Computed values

| formula | symmetry | functional | largest shear thickness coupling k2 [%] | largest clamped film e31f [C/m²] | largest harvesting figure [GPa] |
|---|---|---|---|---|---|
| Ti2FePtSb2 | I-42d | r2SCAN | 12.4 | 2.25 | 16.1 |
| InGeNbO6 | P42nm | r2SCAN | 1.8 | 0.63 | 1.9 |
| orthorhombic Ca3Ga4O9 (calcium gallium oxide) | Cmm2 | r2SCAN | 2.9 | 0.41 | 1.8 |
| tetragonal CuGa3As2Te2 | P-4m2 | r²SCAN+rVV10 and r²SCAN | 0.5 | 0.17 | 0.2 |
| tetragonal ZnInAlTe4 (zinc indium aluminum telluride) | I-4 | r²SCAN+rVV10 and r²SCAN | 0.8 | 0.17 | 0.29 |
| orthorhombic CaB2C6 | Fmm2 | r2SCAN | 1.6 | 0.94 | 5.2 |
| tetragonal LiSiBO4 | I-4 | r2SCAN | 2.6 | 0.49 | 4.1 |
| half-Heusler NbFeSb | - | r2SCAN | 14.4 | 2.81 | 20.3 |
| SnGeTe2 | R3m | r²SCAN+rVV10 and r²SCAN | 22.5 | 1.19 | 5.1 |
| MgS | R3m | r2SCAN | 8.1 | 0.49 | 3.9 |
| orthorhombic Bi3AlS6 (bismuth aluminum sulfide) | Cmc21 | r²SCAN+rVV10 and r²SCAN | 12.8 | 2.04 | 6.9 |
| orthorhombic In5S5Br | Pmn21 | r2SCAN | 0.5 | 0.17 | 0.16 |
| Ba4CaCu2O6(CO3) | Amm2 | r2SCAN | 0.0 | 0.13 | 0.11 |
| HgCdTe2 | Cm | r²SCAN+rVV10 and r²SCAN | 0.5 | 0.18 | 0.2 |
| MnTiO3-II | - | r²SCAN+U and HSE06 | 27.6 | 2.63 | 19.2 |
| tetragonal CrGeMoO6 | P42nm | r²SCAN+U and HSE06 | 0.5 | 0.49 | 1.4 |
| monoclinic Cd2Ge2AsP3 | C2 | r2SCAN | 0.2 | 0.14 | 0.2 |
| monoclinic VMoO5 (vanadium molybdenum oxide) | Cm | r²SCAN+U and HSE06 | 7.4 | 1.20 | 8.7 |
| orthorhombic Sr2GeS4 | Ama2 | r²SCAN+rVV10 and r²SCAN | 16.5 | 0.84 | 7.3 |
| monoclinic NbOI2 | C2 | r²SCAN+rVV10 and r²SCAN | 40.3 | 0.99 | 8.2 |
| sillenite-type Bi12SiO20 | - | r2SCAN | 18.1 | 1.96 | 9.5 |
| BaCuP | P-6m2 | r2SCAN | 1.0 | 0.36 | 0.77 |
| rhombohedral CaLaPTe | R3m | r²SCAN+rVV10 and r²SCAN | 0.5 | 0.21 | 0.29 |
| rhombohedral Sr3LaNb3O12 (strontium lanthanum niobium oxide) | R3 | r2SCAN | 2.7 | 1.11 | 2.2 |